TaWMoAs<sub>3</sub> (space group Amm2) by PET-MAD-S 1.6 (machine-learned potential) → cell volume 198.9 Å³, number of atoms in the cell 12
Zn<sub>2</sub>GeSiAs<sub>4</sub> (space group I-4) by PBEsol+D3(BJ) → cell volume V 340.0 Å³, number of atoms in the cell 16
Zr3Ru (space group Immm) by HSE06 hybrid DFT → conventional cell volume 160.4 Å³, number of atoms in the cell 8
Cs<sub>3</sub>CoI<sub>5</sub> (space group Pnma) by r2SCAN+U+rVV10 → cell volume V 1658 Å³, number of atoms in the cell 36
Pu<sub>2</sub>O(PO<sub>4</sub>)<sub>2</sub> (space group Cmce) by r2SCAN meta-GGA → unit cell volume 800.3 Å³, number of atoms in the cell 52
tetragonal GeS<sub>2</sub> (space group I-42d) by PET-OMat-S (machine-learned potential) → unit cell volume (Z = 4) 306.8 Å³, volume per atom 25.57 Å³
Sn<sub>3</sub>Ta<sub>4</sub>O<sub>13</sub> (space group R3m) by r2SCAN meta-GGA → unit cell volume (hexagonal axes, 60 atoms) 893.4 Å³
CsNaTcBr6 (space group P-31c) by r2SCAN+rVV10 → cell volume V (18 atoms) 681.3 Å³, volume per atom 37.85 Å³
Ba2RhO3F (space group P4/nmm) by r2SCAN meta-GGA → volume of the conventional unit cell (14 atoms) 224.7 Å³
Be2CdZn2Se5 (space group R3m) by SevenNet-l3i5 (machine-learned potential) → volume of the unit cell (hexagonal axes) 669.1 Å³, number of atoms in the cell 30
Zr<sub>2</sub>CTe<sub>2</sub> (space group P-3m1) by r2SCAN meta-GGA → unit-cell volume (Z = 1) 114.0 Å³, volume per atom 22.81 Å³
ZrB<sub>12</sub> (space group Fm-3m) by DFT-LDA → cell volume (Z = 4) 389.0 Å³
Hf<sub>2</sub>CAl (space group R3m) by MACE-MPA-0 (machine-learned potential) → volume of the conventional unit cell (hexagonal axes) 199.0 Å³, number of atoms in the cell 12
SrCd<sub>3</sub>O<sub>4</sub> (space group Pm-3m) by r2SCAN meta-GGA → cell volume (8 atoms) 112.1 Å³, volume per atom 14.02 Å³
Li<sub>3</sub>TaO<sub>4</sub> (space group C2/m) by r2SCAN+rVV10 → volume of the unit cell (Z = 4) 289.9 Å³
Hf<sub>3</sub>Mo<sub>2</sub>Ga<sub>3</sub> (space group P6<sub>3</sub>/mcm) by PET-OMat-S (machine-learned potential) → cell volume V (16 atoms) 282.6 Å³
V<sub>3</sub>Mo<sub>3</sub>Al (space group P-1) by GGA-PBEsol → volume of the conventional unit cell (Z = 2) 198.4 Å³
Rb<sub>2</sub>PbI<sub>4</sub> (space group C2/m) by GGA-PBEsol → cell volume V (14 atoms) 613.5 Å³
AlReO<sub>4</sub> (space group C2/m) by r2SCAN meta-GGA → unit cell volume (Z = 4) 233.0 Å³
Ti8N5 (space group P-4m2) by r2SCAN meta-GGA → cell volume 150.0 Å³, number of atoms in the cell 13
CuTe<sub>5</sub> (space group Cmmm) by GGA-PBEsol → volume of the conventional unit cell (Z = 2) 340.8 Å³, volume per atom 28.40 Å³
Cu<sub>3</sub>Ni<sub>3</sub>Sn<sub>2</sub> (space group Fmmm) by HSE06 hybrid DFT → cell volume V 427.2 Å³, number of formula units Z 4
Fe<sub>3</sub>Pt<sub>4</sub>Al (space group Pmmm) by DFT-LDA → unit cell volume (Z = 1) 106.0 Å³
Hf<sub>6</sub>CN<sub>2</sub> (space group P-31m) by SevenNet-0 (machine-learned potential) → unit-cell volume (9 atoms) 142.5 Å³